Computed values

Crystal	Symmetry	Method	Result
VC	Cmcm	PBEsol	cell volume (8 atoms) 65.34 Å³
tetragonal CaIr4Zn2Ge2	I4mm	r²SCAN	volume of the unit cell (Z = 2) 286.7 Å³; volume per atom 15.93 Å³
tetragonal zirconia	-	PET-OMat-S+D3(BJ) (machine-learned potential)	volume of the conventional unit cell (6 atoms) 67.85 Å³
orthorhombic Ti2O3F2	Pbam	r2SCAN+rVV10	unit-cell volume (14 atoms) 162.1 Å³
L11 PtCu	R-3m	r²SCAN	unit cell volume (hexagonal axes) 81.89 Å³; number of formula units Z 3; volume per atom 13.65 Å³
orthorhombic Cd3SnSe2Te2	Fmm2	MACE-MPA-0 (machine-learned potential)	cell volume V 887.4 Å³; number of formula units Z 4; volume per atom 27.73 Å³
Ag4Zn2InGa	Cmmm	PET-MAD-S 1.6 (machine-learned potential)	unit cell volume (16 atoms) 273.9 Å³; volume per atom 17.12 Å³
trigonal CdZnSSe	P3m1	rSCAN	conventional cell volume (8 atoms) 192.2 Å³
tetragonal zinc diarsenide	I4_122	r²SCAN	conventional cell volume 257.5 Å³; number of formula units Z 4
tetragonal In2GaSbAs4	I-42m	PBEsol	unit cell volume 446.7 Å³; number of formula units Z 2
monoclinic AgZnGaAs2	P2/m	PET-MAD-S 1.6 (machine-learned potential)	unit-cell volume (5 atoms) 98.74 Å³
monoclinic Ba2Sr3CaO6	C2/m	PBEsol	cell volume (Z = 2) 420.9 Å³
WMoSi4	Cmme	PET-MAD-S 1.6 (machine-learned potential)	unit cell volume 319.3 Å³; number of formula units Z 4
cubic manganese monochloride	Pm-3m	r2SCANh	volume of the unit cell 34.00 Å³; number of atoms in the cell 2
monoclinic CoPb	C2/m	PBEsol	volume of the unit cell 279.8 Å³; number of atoms in the cell 16; volume per atom 17.49 Å³
CaZn2AlSi	I-4m2	SevenNet-0 (machine-learned potential)	conventional cell volume 188.9 Å³; number of formula units Z 2